DFT results

(110)-oriented Cu4Pd5W surface (space group P4/mmm), thickness t = 7.9 Å by DFT-PBEsol → surface energy per unit area 2.05 J m⁻²
(110)-oriented AuBaFSe surface (space group Cmme), top layer a half layer of Au, then BaSeF by DFT-r2SCAN → surface energy per unit area 0.52 J m⁻²
(001)-oriented InO surface (space group I4/mmm), top layer In, then 2 O by DFT-r2SCAN → surface energy per unit area 1.26 J m⁻²
(110)-oriented Fe2Ir surface (space group C2/m), thickness t = 10.5 Å by DFT-PBEsol → surface energy per unit area 3.19 J m⁻²
(010)-oriented Ge2KN3 surface (space group Cmc21) by DFT-r2SCAN → surface energy per unit area 1.14 J m⁻²
(100)-oriented CsSb2Ta surface (space group I-42d) by r2SCAN+rVV10 → surface energy per unit area 0.50 J m⁻²
ErRh2Si2 (space group I4/mmm), (001) surface, ending in half a plane of Er over Si by DFT-r2SCAN → surface energy per unit area 1.79 J m⁻²
(111)-oriented CuPt6Sn surface (space group Fm-3m) by DFT-r2SCAN → surface energy per unit area 1.49 J m⁻²
(310)-oriented RuY2 surface (space group I4/mcm) by DFT-r2SCAN → surface energy per unit area 1.06 J m⁻²
(211)-oriented As4MgSn2Zn surface (space group I-4) by r2SCAN+rVV10 → surface energy per unit area 0.81 J m⁻²
(001)-oriented LiNa3O7P2 surface (space group C2221), top layer a half layer of Na, then O by DFT-r2SCAN → surface energy per unit area 0.49 J m⁻²
LiBa4CaSi8B4O28 (space group Cm), (010) surface by DFT-r2SCAN (remark: perhaps lowered by a distortion) → surface energy per unit area 0.91 J m⁻²